Simulation summary

r²SCAN gives Co0.71Mo0.05B0.24 metallic glass (remark: a learned potential made the glass) a vibrational entropy at 300 K of 2.90 k_B per atom and a zero-point energy of 51.6 meV/atom.

PBEsol+DMFT gives Au3CoNi2O6 (C2/m, monoclinic) (remark: not the ground state) an electronic heat capacity coefficient γ of 54.05 mJ/(mol K²).

PBEsol+DMFT at 600 K with a fixed double counting gives LuTh3Cr8Al6C6 (Cm, monoclinic) (double counting: fixed, bands: pbesol, kelvin: 600) a magnetic ions' share of the states at the poorer edge of the gap by DMFT, taken as 0 if there is no gap or a wide band sets it of 0.00 % and an electronic heat capacity coefficient by DMFT of 96 mJ/(mol K²).

r²SCAN predicts that Pd6PtGe (Cmmm) has an energy above hull of 52 meV/atom, a cohesive energy of 4.46 eV/atom, a states at Fermi level of 0.87 per eV per atom, an unenhanced Sommerfeld coefficient of 16.48 mJ/(mol K²), a density of 12.58 g/cm³ and a formation energy with spin-orbit coupling of -0.191 eV/atom.

r²SCAN predicts that Zr3WMn8 (P1, triclinic) has an energy above hull of 79 meV/atom, a cohesive energy of 4.29 eV/atom, a states at Fermi level of 0.65 per eV per atom, an unenhanced Sommerfeld coefficient of 18.5 mJ/(mol K²), a density of 7.90 g/cm³ and a formation energy with spin-orbit coupling of -0.048 eV/atom.

r²SCAN gives HfZr2Pd (P4/mmm, tetragonal) an energy above hull of 33 meV/atom, a cohesive energy of 5.81 eV/atom, a states at Fermi level of 0.84 per eV per atom, an unenhanced Sommerfeld coefficient of 7.96 mJ/(mol K²), a density of 9.49 g/cm³ and a formation energy with spin-orbit coupling of -0.352 eV/atom.

PBEsol+DMFT predicts that V2CAs2 (R-3m, rhombohedral) (ε_biax = -1.5% in the (0001) plane) has an electronic heat capacity coefficient γ of 10.140 mJ/(mol K²).

PBEsol+DMFT gives Pt3PdNi4 (P4mm, tetragonal) an electronic heat capacity coefficient γ of 61.952 mJ/(mol K²).

r²SCAN gives La2VPt3Si4 (P-4m2, tetragonal) an energy above hull of 16 meV/atom, a cohesive energy of 5.90 eV/atom, a states at Fermi level of 0.22 per eV per atom, an unenhanced Sommerfeld coefficient of 5.2 mJ/(mol K²), a density of 9.25 g/cm³ and a formation energy with spin-orbit coupling of -1.075 eV/atom.

r2SCAN+rVV10 gives Sn3O4 (P21/c) a vibrational entropy (50 K) of 16.1 J/(mol K), a vibrational entropy (100 K) of 50.4 J/(mol K), a vibrational entropy (200 K) of 114.1 J/(mol K), a vibrational entropy (298 K) of 164.5 J/(mol K), a vibrational entropy (600 K) of 271.6 J/(mol K) and a vibrational entropy (1000 K) of 357.7 J/(mol K).

r2SCAN+rVV10 predicts that Nd7AsBr12 (R-3, rhombohedral) has an energy above hull of 16 meV/atom, a states at Fermi level of 0.17 per eV per atom, an unenhanced Sommerfeld coefficient of 8.2 mJ/(mol K²) and a density of 5.23 g/cm³.

r²SCAN gives NbRh2 (Pnma) an energy above hull of 9 meV/atom, a cohesive energy of 6.30 eV/atom, a states at Fermi level of 0.68 per eV per atom, an unenhanced Sommerfeld coefficient of 4.80 mJ/(mol K²) and a density of 11.01 g/cm³.

r²SCAN predicts that Zr6Ga2C (P21/c, monoclinic) has an energy above hull of 98 meV/atom, a cohesive energy of 5.78 eV/atom, a states at Fermi level of 0.79 per eV per atom, an unenhanced Sommerfeld coefficient of 16.83 mJ/(mol K²) and a density of 6.50 g/cm³.

PBEsol+DMFT predicts that TiMo2AlC2 (P63/mmc, hexagonal) has an electronic heat capacity coefficient γ of 7.410 mJ/(mol K²).

r²SCAN predicts that In4Sn2Bi (R-3m, rhombohedral) has an energy above hull of 132 meV/atom, a cohesive energy of 2.52 eV/atom, a states at Fermi level of 0.45 per eV per atom, an unenhanced Sommerfeld coefficient of 7.42 mJ/(mol K²), a density of 7.77 g/cm³ and a formation energy with spin-orbit coupling of 0.107 eV/atom.

r2SCAN, harmonic predicts that Ba3Be4Si4B4O21 (Pmn21) has a ratio of the lowest phonon gap's upper edge to its lower (1 if there is no gap) by r2SCAN of 1.03, a zero-point energy by r2SCAN of 103.6 meV per atom and a vibrational entropy at 298 K by r2SCAN of 479 J/(mol K).